Computed values

| crystal | space group | method | remark | B/G | longitudinal acoustic velocity [km/s] | shear wave velocity [km/s] | v_m [km/s] | Debye temperature [K] | minimal lattice thermal conductivity (k_min) [W/m-K] |
|---|---|---|---|---|---|---|---|---|---|
| CuBi2F12 | P-1 | r²SCAN+rVV10 | - | 1.66 | 2.97 | 1.72 | 1.91 | 240 | 0.64 |
| Sn2Zn2As3P | C2 | r²SCAN+rVV10 | - | 1.80 | 4.69 | 2.65 | 2.95 | 303 | 0.66 |
| Hf2ScBa3O9 | P-3m1 | DFT (r2SCAN) | metallic, and in good metals electrons carry most of the heat | 1.70 | 6.12 | 3.51 | 3.90 | 475 | 1.2 |
| HfP | R3m | DFT (r2SCAN) | metallic, and in good metals electrons carry most of the heat | 1.67 | 5.29 | 3.05 | 3.39 | 385 | 0.92 |
| AuNiZr | I4mm | DFT (r2SCAN) | metallic, and in good metals electrons carry most of the heat | 2.88 | 4.52 | 2.20 | 2.48 | 289 | 0.76 |
| Ca3NiCu2Al6 | R-3m | DFT (r2SCAN) | metallic, and in good metals electrons carry most of the heat | 1.41 | 6.57 | 3.97 | 4.39 | 497 | 1.2 |
| C26H28N6 | P-1 | r²SCAN+rVV10 | - | 2.85 | 3.69 | 1.81 | 2.03 | 288 | 0.92 |
| GaZnRhBa | R3m | DFT (r2SCAN) | metallic, and in good metals electrons carry most of the heat | 3.07 | 3.69 | 1.76 | 1.98 | 205 | 0.48 |